Calculated properties

When ordered In0.5Al0.5P (space group Cm) is calculated with GFN1-xTB (tight binding), the volume of the unit cell is 570.0 Å³, the number of atoms in the cell is 24 and the volume per atom is 23.75 Å³.

When Ni2Mn2SbAs (space group P-4m2) is calculated with r²SCAN, the volume of the unit cell is 95.28 Å³ and the number of atoms in the cell is 6.

We ran HSE06 on PbAl7Ga7CdAs16 (space group C2) and found that its volume of the unit cell is 1516 Å³ and its number of atoms in the cell is 64.

When HfP (hafnium phosphide) (space group Fm-3m) is calculated with PET-OMat-S (machine-learned potential), the volume of the unit cell (8 atoms) is 143.6 Å³.

When half-Heusler PtMnSb is calculated with PET-OMat-S (machine-learned potential), the volume of the unit cell (Z = 4) is 241.7 Å³.

When Mn3PtAs (space group P-4m2) is calculated with HSE06, the volume of the unit cell (5 atoms) is 104.8 Å³.

When Al4Cu2NiCoPt2 (space group Cm) is calculated with HSE06, the volume of the unit cell is 287.5 Å³, the number of atoms in the cell is 20 and the volume per atom is 14.38 Å³.

We ran r2SCAN+U on RuScFeO5 (space group Cc) and found that its volume of the unit cell is 355.8 Å³ and its number of atoms in the cell is 32.